1. Ag₅O₂(PO₄)₂ (P-1): r²SCAN hydrostatic pressure coefficient of the energy gap 13.9 meV/GPa, calculated hydrostatic deformation potential of the gap (dE_g/dlnV) -0.58 eV, calculated rate of change of the minimum vertical gap with the natural logarithm of volume -0.38 eV, d ln M/d ln V -0.31, bulk modulus of elasticity 41.8 GPa
2. Ba₂Ca₂Bi₂Se (I4/mmm): r²SCAN+rVV10 hydrostatic pressure coefficient of the energy gap -48.9 meV/GPa, calculated hydrostatic deformation potential of the gap (dE_g/dlnV) 1.68 eV, calculated rate of change of the minimum vertical gap with the natural logarithm of volume 1.66 eV, bulk modulus of elasticity 34.3 GPa
3. Mg₆MnSe₈ (Fm-3m): r²SCAN hydrostatic pressure coefficient of the energy gap -22.5 meV/GPa, calculated hydrostatic deformation potential of the gap (dE_g/dlnV) 1.30 eV, calculated rate of change of the minimum vertical gap with the natural logarithm of volume 0.97 eV, d ln M/d ln V 0.34, bulk modulus of elasticity 58.1 GPa
4. V₂OF₇ (Cm): r²SCAN+U+rVV10 hydrostatic pressure coefficient of the energy gap 136 meV/GPa, calculated hydrostatic deformation potential of the gap (dE_g/dlnV) -1.02 eV, calculated rate of change of the minimum vertical gap with the natural logarithm of volume -1.15 eV, d ln M/d ln V -0.10, bulk modulus of elasticity 7.5 GPa
5. Ag₂Ge₃Te₄ (C2/m): r²SCAN+rVV10 hydrostatic pressure coefficient of the energy gap -97.8 meV/GPa, calculated hydrostatic deformation potential of the gap (dE_g/dlnV) 3.03 eV, bulk modulus of elasticity 31.0 GPa
6. Sr2V3O9 (Cc): r²SCAN+U hydrostatic pressure coefficient of the energy gap -25.8 meV/GPa, calculated hydrostatic deformation potential of the gap (dE_g/dlnV) 2.24 eV, calculated rate of change of the minimum vertical gap with the natural logarithm of volume 2.31 eV, d ln M/d ln V 0.23, bulk modulus of elasticity 87.0 GPa
7. Eu₃V₂O₈ (C2): r²SCAN hydrostatic pressure coefficient of the energy gap -1.3 meV/GPa, calculated hydrostatic deformation potential of the gap (dE_g/dlnV) 0.13 eV, calculated rate of change of the minimum vertical gap with the natural logarithm of volume 0.07 eV, d ln M/d ln V 0.00, bulk modulus of elasticity 96.5 GPa
8. CsMnF₄·2H₂O (C2/c): r²SCAN+U hydrostatic pressure coefficient of the energy gap -82.9 meV/GPa, calculated hydrostatic deformation potential of the gap (dE_g/dlnV) 1.67 eV, calculated rate of change of the minimum vertical gap with the natural logarithm of volume 1.67 eV, d ln M/d ln V 0.02, bulk modulus of elasticity 20.2 GPa
9. Hg3Se2Br2 (C2/m): r²SCAN+rVV10 hydrostatic pressure coefficient of the energy gap -41.0 meV/GPa, calculated hydrostatic deformation potential of the gap (dE_g/dlnV) 1.04 eV, calculated rate of change of the minimum vertical gap with the natural logarithm of volume 1.36 eV, bulk modulus of elasticity 25.3 GPa
10. ordered Sc₀.₂₅Ga₀.₇₅N (Cm): r²SCAN hydrostatic pressure coefficient of the energy gap 35.2 meV/GPa, calculated hydrostatic deformation potential of the gap (dE_g/dlnV) -6.25 eV, calculated rate of change of the minimum vertical gap with the natural logarithm of volume -6.84 eV, bulk modulus of elasticity 178 GPa
11. AgZr(BO₃)₂ (C2/c): r²SCAN hydrostatic pressure coefficient of the energy gap -1.7 meV/GPa, calculated hydrostatic deformation potential of the gap (dE_g/dlnV) 0.22 eV, calculated rate of change of the minimum vertical gap with the natural logarithm of volume -0.08 eV, d ln M/d ln V 0.11, bulk modulus of elasticity 130 GPa
12. BaMgGeS₄ (P2₁/m): r²SCAN+rVV10 hydrostatic pressure coefficient of the energy gap 33.2 meV/GPa, calculated hydrostatic deformation potential of the gap (dE_g/dlnV) -1.24 eV, calculated rate of change of the minimum vertical gap with the natural logarithm of volume -1.61 eV, bulk modulus of elasticity 37.4 GPa
13. Ag3NSeO3 (R3c): r²SCAN hydrostatic pressure coefficient of the energy gap -14.1 meV/GPa, calculated hydrostatic deformation potential of the gap (dE_g/dlnV) 0.76 eV, calculated rate of change of the minimum vertical gap with the natural logarithm of volume 1.16 eV, bulk modulus of elasticity 53.9 GPa
14. Li2In2SiSe6 (Cc): r²SCAN+rVV10 hydrostatic pressure coefficient of the energy gap -18.1 meV/GPa, calculated hydrostatic deformation potential of the gap (dE_g/dlnV) 0.50 eV, calculated rate of change of the minimum vertical gap with the natural logarithm of volume 0.50 eV, bulk modulus of elasticity 27.9 GPa
15. Ba₂CaReO₆ (P-1): r²SCAN hydrostatic pressure coefficient of the energy gap -5.3 meV/GPa, calculated hydrostatic deformation potential of the gap (dE_g/dlnV) 0.66 eV, calculated rate of change of the minimum vertical gap with the natural logarithm of volume 0.24 eV, d ln M/d ln V 0.63, bulk modulus of elasticity 124 GPa
16. NaBiF₆ (R-3): r²SCAN hydrostatic pressure coefficient of the energy gap -53.0 meV/GPa, calculated hydrostatic deformation potential of the gap (dE_g/dlnV) 0.53 eV, calculated rate of change of the minimum vertical gap with the natural logarithm of volume 0.44 eV, bulk modulus of elasticity 9.9 GPa